Calculated properties

r²SCAN gives Co12Ni9Te4 in P4mm (remark: the magnetic order is undecided) a magnetic moment of 1.09 μB/atom.
PBEsol predicts that KN2O2Zr3 in P6_3mc has a magnetic moment of 0.00 μB/atom.
r2SCAN+rVV10 gives AlGe2Te3Zr3 in Pmmn a magnetic moment of 0.00 μB/atom.
HSE06 gives Fe2Ni9Pb in P4/mmm a magnetic moment of 1.11 μB/atom.